Compound, Space group, Theory, Result
Ag2TiWO6, R3, PET-OMAD-S (machine-learned potential), unit-cell volume (hexagonal axes) 342.5 Å³; number of atoms in the cell 30; volume per atom 11.42 Å³
rutile magnesium fluoride, -, revPBE, unit cell volume 70.92 Å³; number of atoms in the cell 6
W2Mo, Cmcm, r2SCAN, cell volume V (Z = 4) 190.5 Å³; volume per atom 15.88 Å³
ScHf5, P-62m, LAK, conventional cell volume 141.4 Å³; number of atoms in the cell 6
Zr2Hg3Cd3, R-3m, r2SCAN, conventional cell volume (hexagonal axes) 508.3 Å³; number of atoms in the cell 24
TaNbPt6, Pmm2, r2SCAN, unit cell volume 124.9 Å³; number of formula units Z 1
CuInHfSe3, Cmcm, r2SCAN, conventional cell volume (24 atoms) 559.4 Å³
Li6Mg6GaAlP8, I-4m2, r²SCANh, unit cell volume 807.4 Å³; number of formula units Z 2
Gd2PuO6, Immm, r2SCAN, cell volume V 231.3 Å³; number of atoms in the cell 18
Ni3CuIn2, P3m1, PBEsol, conventional cell volume (Z = 1) 85.98 Å³; volume per atom 14.33 Å³
NpRh2Si2, I4/mmm, OFR2, unit cell volume 162.0 Å³; number of atoms in the cell 10
Rb3La2ScTe6, C2/m, r²SCAN+rVV10, conventional cell volume (24 atoms) 917.3 Å³